Calculated properties

| crystal | space group | theory | remark | result |
|---|---|---|---|---|
| Tl2CdGeTe4 | I-42m, tetragonal | HSE06 + SOC | - | intrinsic conductivity normalised by the relaxation time τ at 300 K 2.1e-05 ×10¹⁸ per Ω m s; intrinsic conductivity normalised by the relaxation time τ at 600 K 0.019 ×10¹⁸ per Ω m s; intrinsic conductivity normalised by the relaxation time τ at 900 K 0.23 ×10¹⁸ per Ω m s |
| arsenopyrite-type rhodium diantimonide | - | HSE06 + SOC | - | undoped conductivity-to-relaxation-time ratio in the third most conductive principal direction at 300 K 0.080 ×10¹⁸ per Ω m s; undoped conductivity-to-relaxation-time ratio in the third most conductive principal direction at 600 K 1.1 ×10¹⁸ per Ω m s; undoped conductivity-to-relaxation-time ratio in the third most conductive principal direction at 900 K 4.0 ×10¹⁸ per Ω m s |
| Cu2CdGeSe3S | Cm | r2SCAN + SOC | The undoped crystal's own electrons and holes change the coefficient by 10 μV/K or more up to 10¹⁹ per cm³ at 600 K and up to 10²⁰ at 900 K, and the second set's often at heavier doping and lower temperature too. Those values, of which some even have their sign reversed, hang on the gap, and on giving electrons and holes the same relaxation time. r2SCAN usually makes a gap too narrow. HSE06 gives these bands a gap of 0.97 eV | intrinsic conductivity normalised by the relaxation time τ at 300 K 0.0062 ×10¹⁸ per Ω m s; intrinsic conductivity normalised by the relaxation time τ at 600 K 0.26 ×10¹⁸ per Ω m s; intrinsic conductivity normalised by the relaxation time τ at 900 K 1.1 ×10¹⁸ per Ω m s |
| HgCd3S4 | P-43m, cubic | HSE06 + SOC | - | intrinsic conductivity normalised by the relaxation time τ at 900 K 0.00025 ×10¹⁸ per Ω m s |
| bismuth oxysulfide | Pnnm, orthorhombic | r2SCAN + SOC | The undoped crystal's own electrons and holes change the coefficient by 10 μV/K or more up to 10¹⁸ per cm³ at 900 K, and the second set's often at heavier doping and lower temperature too. Those values hang on the gap, and on giving electrons and holes the same relaxation time. r2SCAN usually makes a gap too narrow. HSE06 gives these bands a gap of 1.25 eV | a-axis electrical conductivity per relaxation time σ/τ of the undoped material at 600 K 0.0013 ×10¹⁸ per Ω m s; a-axis electrical conductivity per relaxation time σ/τ of the undoped material at 900 K 0.051 ×10¹⁸ per Ω m s; σbb/τ at zero doping and T = 600 K 0.00048 ×10¹⁸ per Ω m s; σbb/τ at zero doping and T = 900 K 0.018 ×10¹⁸ per Ω m s; σc/τ (undoped, 600 K) 0.0014 ×10¹⁸ per Ω m s; σc/τ (undoped, 900 K) 0.050 ×10¹⁸ per Ω m s |
| Ca3Ni7B2 | R-3m | r2SCAN + SOC | The undoped crystal's own electrons and holes change the coefficient by 10 μV/K or more up to 10²¹ per cm³ at 300 K, up to 10²¹ at 600 K and up to 10²¹ at 900 K, and the second set's often at heavier doping and lower temperature too. Those values, of which some even have their sign reversed, hang on the overlap, and on giving electrons and holes the same relaxation time. r2SCAN can close a real gap. HSE06 gives these bands no gap | a-axis electrical conductivity per relaxation time σ/τ of the undoped material at 300 K 65 ×10¹⁸ per Ω m s; a-axis electrical conductivity per relaxation time σ/τ of the undoped material at 600 K 72 ×10¹⁸ per Ω m s; a-axis electrical conductivity per relaxation time σ/τ of the undoped material at 900 K 80 ×10¹⁸ per Ω m s; σc/τ (undoped, 300 K) 170 ×10¹⁸ per Ω m s; σc/τ (undoped, 600 K) 180 ×10¹⁸ per Ω m s; σc/τ (undoped, 900 K) 190 ×10¹⁸ per Ω m s |
| Ba4Au2AsP | P2/m, monoclinic | r2SCAN + SOC | The undoped crystal's own electrons and holes change the coefficient by 10 μV/K or more up to 10¹⁹ per cm³ at 600 K and up to 10²⁰ at 900 K, and the second set's often at heavier doping and lower temperature too. Those values, of which some even have their sign reversed, hang on the gap, and on giving electrons and holes the same relaxation time. r2SCAN usually makes a gap too narrow. HSE06 gives these bands a gap of 0.93 eV | relaxation-time-normalized electrical conductivity of the undoped crystal along its most conductive axis at 600 K 0.028 ×10¹⁸ per Ω m s; relaxation-time-normalized electrical conductivity of the undoped crystal along its most conductive axis at 900 K 0.45 ×10¹⁸ per Ω m s; second-largest principal value of intrinsic σ/τ at 600 K 0.021 ×10¹⁸ per Ω m s; second-largest principal value of intrinsic σ/τ at 900 K 0.34 ×10¹⁸ per Ω m s; undoped conductivity-to-relaxation-time ratio in the third most conductive principal direction at 600 K 0.021 ×10¹⁸ per Ω m s; undoped conductivity-to-relaxation-time ratio in the third most conductive principal direction at 900 K 0.34 ×10¹⁸ per Ω m s |
| Hf3Pd4As4 | Pm, monoclinic | r2SCAN + SOC | The undoped crystal's own electrons and holes change the coefficient by 10 μV/K or more up to 10²⁰ per cm³ at 300 K, up to 10²⁰ at 600 K and up to 10²¹ at 900 K, and the second set's often at heavier doping and lower temperature too. Those values, of which some even have their sign reversed, hang on the overlap, and on giving electrons and holes the same relaxation time. r2SCAN can close a real gap. HSE06 gives these bands no gap | relaxation-time-normalized electrical conductivity of the undoped crystal along its most conductive axis at 300 K 22 ×10¹⁸ per Ω m s; relaxation-time-normalized electrical conductivity of the undoped crystal along its most conductive axis at 600 K 25 ×10¹⁸ per Ω m s; relaxation-time-normalized electrical conductivity of the undoped crystal along its most conductive axis at 900 K 30 ×10¹⁸ per Ω m s; second-largest principal value of intrinsic σ/τ at 300 K 16 ×10¹⁸ per Ω m s; second-largest principal value of intrinsic σ/τ at 600 K 19 ×10¹⁸ per Ω m s; second-largest principal value of intrinsic σ/τ at 900 K 21 ×10¹⁸ per Ω m s |
| RhSbAs | P21/c, monoclinic | r2SCAN + SOC | The undoped crystal's own electrons and holes change the coefficient by 10 μV/K or more up to 10¹⁹ per cm³ at 600 K and up to 10²⁰ at 900 K, and the second set's often at heavier doping and lower temperature too. Those values hang on the gap, and on giving electrons and holes the same relaxation time. r2SCAN usually makes a gap too narrow. HSE06 gives these bands a gap of 0.59 eV | undoped conductivity-to-relaxation-time ratio in the third most conductive principal direction at 300 K 0.00082 ×10¹⁸ per Ω m s; undoped conductivity-to-relaxation-time ratio in the third most conductive principal direction at 600 K 0.13 ×10¹⁸ per Ω m s; undoped conductivity-to-relaxation-time ratio in the third most conductive principal direction at 900 K 1.1 ×10¹⁸ per Ω m s |
| NaBaP | P-62m, hexagonal | r2SCAN + SOC | - | intrinsic conductivity normalised by the relaxation time τ at 600 K 2e-05 ×10¹⁸ per Ω m s; intrinsic conductivity normalised by the relaxation time τ at 900 K 0.0022 ×10¹⁸ per Ω m s |
| CaCuAs | P63/mmc, hexagonal | r2SCAN + SOC | The undoped crystal's own electrons and holes change the coefficient by 10 μV/K or more up to 10¹⁹ per cm³ at 300 K, up to 10¹⁹ at 600 K and up to 10²⁰ at 900 K, and the second set's often at heavier doping and lower temperature too. Those values hang on the gap, and on giving electrons and holes the same relaxation time. r2SCAN usually makes a gap too narrow. HSE06 gives these bands a gap of 0.48 eV | intrinsic conductivity normalised by the relaxation time τ at 300 K 0.58 ×10¹⁸ per Ω m s; intrinsic conductivity normalised by the relaxation time τ at 600 K 3.4 ×10¹⁸ per Ω m s; intrinsic conductivity normalised by the relaxation time τ at 900 K 8.3 ×10¹⁸ per Ω m s |
| ZnGeSe2 | P3m1, trigonal | r2SCAN + SOC | - | intrinsic conductivity normalised by the relaxation time τ at 600 K 4.4e-05 ×10¹⁸ per Ω m s; intrinsic conductivity normalised by the relaxation time τ at 900 K 0.0054 ×10¹⁸ per Ω m s |